## CaZrSb (No. 139)
r2SCAN+rVV10 results
CIE L*: 65
a*: 1
b* (CIELAB color): -2
C*_ab: 2

## ordered Cd0.5Zn0.5In2O4 (No. 160)
r2SCAN results
in-plane (ab) electron effective mass: 0.20 m_e
effective electron mass in the c direction: 0.21 m_e

## Na2Hf2O5 (No. 12)
r2SCAN results
remark: doubtful
hole effective mass m_h* harmonically averaged over directions: 3.507 m_e

## Mg6Al2N (No. 225)
MS0 results
N(E) within ~0.2 eV of E_F: 0.435 states/eV per atom

## chromous orthosilicate (No. 70)
r2SCAN+SOC results
Cr orbital moment for magnetization along the b axis: -0.032 Bohr magnetons

## PtCuAl3 (No. 11)
r2SCAN results
Pt 5d projected DOS at the Fermi level (states/eV per Pt atom): 0.16
Cu 3d projected DOS at the Fermi level (states/eV per Cu atom): 0.087
Al 3p projected DOS at the Fermi level (states/eV per Al atom): 0.27

## Ca3GaN3 (No. 176)
r2SCAN results
volume per atom: 16.0 Å³ per atom

## PdCr2Te4 (No. 227), point defect V_Te (q = 0), Te-rich conditions
r2SCAN+rVV10 results
defect formation enthalpy ΔH_f: 2.67 eV